Calculated properties

Formula & Symmetry & Theory & Result \\
\hline
CrTaO₄ (chromium(III) tantalate) & I4₁md, tetragonal & DFT (PBEsol) & unit cell volume 258.2 Å³; number of atoms in the cell 24 \\
Al₄As₃Bi₃In₂ & P3m1, trigonal & DFT (PBEsol) & unit cell volume 347.5 Å³; number of atoms in the cell 12 \\
intermetallic LaLuBi₂ & P4/mmm, tetragonal & r2SCAN meta-GGA & unit cell volume 134.3 Å³; number of atoms in the cell 4 \\
InSeTeTl & Ima2, orthorhombic & rev-vdW-DF2 & unit cell volume 491.4 Å³; number of formula units Z 4 \\